PrAg₂Ge₂ [I4/mmm]; r²SCAN; volume per atom 20.5 Å^3/atom
BaSi₆ON₈ [Imm2]; r²SCAN; bulk modulus B0 180 GPa
MoTa3 [Immm], at 8 GPa; r²SCAN; unit-cell edge length a 3.202 Å; b 4.584 Å; c 9.145 Å; ρ 15.80 g/cm3; mean nearest-neighbour (NN) spacing 2.733 Å; mean distance between the molybdenum site and the 8 closest atoms 2.754 Å
C₆H₆ClNO₂ [P2₁/m]; r2SCAN+rVV10; ΔHf -0.40 eV per atom
TlTiHF₆ [P1]; HSE; computed lowest direct bandgap 5.02 eV; computed E_gap with SO coupling 4.95 eV; computed minimum vertical band gap in the presence of SOC 5.02 eV
MgZr₂O₅ [Cmcm], (001) facet; r²SCAN; γ_surf 1.12 J/m²
BaPd5Ga2 [Immm]; GGA-PBEsol; bulk modulus B0 109 GPa
Ti₃AsTe₃ [P6₃/m]; r2SCAN+rVV10; bulk modulus B0 52 GPa